formula  symmetry  case  functional  remark  result
RbLaF₄  Pnma  -  r2SCAN  -  vibrational entropy (50 K) 17.4 J/(mol K); vibrational entropy (100 K) 55.8 J/(mol K); vibrational entropy (200 K) 127.8 J/(mol K); vibrational entropy (298 K) 180.0 J/(mol K); vibrational entropy (600 K) 279.6 J/(mol K); vibrational entropy (1000 K) 354.6 J/(mol K)
CaCeCuS4  P21/m  -  r2SCAN  -  energy above hull 67 meV/atom; cohesive energy 4.72 eV/atom; states at Fermi level 0.38 per eV per atom; unenhanced Sommerfeld coefficient 6.30 mJ/(mol K²); density 4.30 g/cm³
Zr₂RhPd  Pmc2₁  -  r2SCAN  -  energy above hull 0.0 meV/atom; cohesive energy 6.01 eV/atom; states at Fermi level 0.74 per eV per atom; unenhanced Sommerfeld coefficient 7.00 mJ/(mol K²); density 8.78 g/cm³
amorphous Ge–Si–Te–Se (29 at.% Ge, 24 at.% Si, 31 at.% Te and 16 at.% Se)  -  -  r2SCAN+rVV10  a learned potential made the glass  vibrational entropy at 300 K 4.55 k_B per atom; zero-point energy 32.3 meV/atom
VHfTaC3  I4mm  (110) surface, 4.4 Å film  PBEsol+DMFT  -  electronic heat capacity coefficient γ 7.818 mJ/(mol K²)
La₂Ag₂Al₃  Cmcm  -  r2SCAN  -  energy above hull 81 meV/atom; cohesive energy 3.85 eV/atom; states at Fermi level 0.71 per eV per atom; unenhanced Sommerfeld coefficient 11.62 mJ/(mol K²); density 5.76 g/cm³
Hf₂NbGa₂  P4/mbm  -  r2SCAN  -  energy above hull 57 meV/atom; cohesive energy 5.46 eV/atom; states at Fermi level 0.70 per eV per atom; unenhanced Sommerfeld coefficient 8.20 mJ/(mol K²); density 10.67 g/cm³; formation energy with spin-orbit coupling -0.494 eV/atom
tin(II) oxysulfate (Sn2O(SO4))  P4̄2₁c  -  r2SCAN  -  isochoric heat capacity (50 K) 45.6 J/(mol K); isochoric heat capacity (100 K) 81.6 J/(mol K); isochoric heat capacity (200 K) 120.8 J/(mol K); isochoric heat capacity (298 K) 144.0 J/(mol K); isochoric heat capacity (600 K) 178.4 J/(mol K); isochoric heat capacity (1000 K) 190.4 J/(mol K)